DFT results

When Ti6Nb2Al (space group C2/m) is calculated with DFT (r2SCAN), the net moment is 0.00 μB/atom. We ran DFT (LDA) on PuCl₃ (space group P6₃/mmc, hexagonal) and found that its net moment is 1.25 μB/atom. We ran DFT (r2SCAN) on K5CdF8 (space group I-4) and found that its net moment is 0.07 μB/atom. We ran r²SCAN+rVV10 on K3MnSc3Te8 (space group R-3m) and found that its net moment is 0.22 μB/atom. When MnPt₅Ga (space group P4/mmm, tetragonal) is calculated with DFT (r2SCAN), the net moment is 0.61 μB/atom. We ran DFT (r2SCAN) on Sr2La2O5 (space group Cmcm) and found that its net moment is 0.00 μB/atom. When HgSiF₆ (space group Fm-3m, cubic) is calculated with DFT (r2SCAN), the net moment is 0.00 μB/atom. We ran DFT (r2SCAN) on CaIr₂As₂ (space group I4/mmm, tetragonal) and found that its net moment is 0.00 μB/atom. We ran DFT (r2SCAN) on Cs₃Na₂CuF₉ (space group P-3m1, trigonal) and found that its net moment is 0.17 μB/atom. We ran DFT (r2SCAN) on Ba3Ta2CrO9 (space group P-3m1) (-2% uniaxial strain along [0001]) and found that its net moment is 0.13 μB/atom. We ran DFT (r2SCAN) on Sc₂MgMn (space group P4/mmm, tetragonal) and found that its net moment is 0.70 μB/atom. When LiAgSn₂F₁₀·2H₂O (space group P1, triclinic) is calculated with DFT (r2SCAN), the net moment is 0.00 μB/atom.